DFT results

crystal; symmetry; method; result
rhombohedral GaCdSbSe; R3m; vdW-DF2; "unit-cell volume (hexagonal axes, Z = 3) 392.1 Å³; volume per atom 32.68 Å³"
rhombohedral CdPbSe2; R-3m; PBE; unit-cell volume (hexagonal axes, Z = 6) 639.4 Å³
orthorhombic ordered Hf0.75Zr0.25N; Imm2; MACE-MPA-0 (machine-learned potential); "unit-cell volume 188.9 Å³; number of atoms in the cell 16"
Nb4Co6GaGe; P-6m2; r²SCAN; unit-cell volume (24 atoms) 310.8 Å³
rhombohedral SnNiS3; R3m; vdW-DF-C09; "unit-cell volume (hexagonal axes) 270.5 Å³; number of formula units Z 3; volume per atom 18.03 Å³"
tetragonal Ta6W; I4/mmm; PBEsol; unit-cell volume (14 atoms) 242.8 Å³
tetragonal InLiSe2; P-4m2; r2SCAN+D3(BJ); unit-cell volume (4 atoms) 102.6 Å³
RuSbS; Pbca; r2SCAN+rVV10; "unit-cell volume 434.6 Å³; number of atoms in the cell 24; volume per atom 18.11 Å³"